Simulation summary

r2SCAN meta-GGA run on K2NiF4-type dipotassium tetrafluorozincate finished: mean electron effective mass = 0.53 electron masses
optB88-vdW run on La3 S1 Se2 Te3 Tl3 (#8) (remark: doubtful) finished: mean electron effective mass = 1.29 electron masses
r2SCAN meta-GGA run on elpasolite-type Cs₂AgInF₆ finished: mean electron effective mass = 0.46 electron masses
SG4 run on Cd1 Ge1 Li2 Se2 Te2 (#42) (remark: doubtful) finished: mean electron effective mass = 0.24 electron masses
r2SCAN meta-GGA run on Ba1 Cd1 F7 Ga1 (#15) finished: mean electron effective mass = 0.57 electron masses
r2SCAN+rVV10 run on In2 Mn1 O8 Te1 (#65) finished: mean electron effective mass = 1.08 electron masses
HISS+SOC run on C1 La1 N2 O2 Y1 (#156) finished: mean electron effective mass = 0.87 electron masses
r2SCAN meta-GGA run on F6 Ga1 Tl1 (#148) finished: mean electron effective mass = 0.57 electron masses
r2SCAN+U run on Cr1 Li4 Mn3 O16 P4 (#6) finished: mean electron effective mass = 4.70 electron masses
SG4 run on B3 Ca4 N6 Na1 (#229) finished: mean electron effective mass = 0.39 electron masses
r2SCAN+U+rVV10 run on Cl4 F2 Rb3 Ti1 (#139) finished: mean electron effective mass = 16.00 electron masses
r2SCAN meta-GGA run on YClF2 (Cmcm) finished: mean electron effective mass = 1.00 electron masses